DFT results

Formula; Space group; Theory; Result
Rb₃Cr₂SnBr₉ (rubidium chromium tin bromide); P-3m1; r²SCAN+U+rVV10; volume of the conventional unit cell (Z = 1) 473.6 Å³
Janus SnSSe; -; PET-MAD-S 1.6+D3(BJ) (machine-learned potential); unit-cell volume (3 atoms) 73.18 Å³
VRh2; Pnma; PET-OMat-S (machine-learned potential); "unit cell volume 166.6 Å³; number of formula units Z 4"
CaThPt₂Sb₂ (calcium thorium platinum antimonide); P-4m2; optB86b-vdW; volume of the conventional unit cell (Z = 1) 152.0 Å³
LiTb₄CrO₈ (lithium terbium chromium oxide); Cmmm; PBE+U; "cell volume 332.1 Å³; number of atoms in the cell 28"
cubic RbPbI3; Pm-3m; PET-OMat-S (machine-learned potential); "unit-cell volume (Z = 1) 258.9 Å³; volume per atom 51.77 Å³"
Zr-Ti-Co-Al compound ZrTiCo₆Al₄; I4/mmm; PET-OMat-S (machine-learned potential); "volume of the conventional unit cell 305.0 Å³; number of formula units Z 2"
WSSe; R3m; PET-MAD-S 1.6+D3(BJ) (machine-learned potential); "cell volume (hexagonal axes) 171.6 Å³; number of formula units Z 3"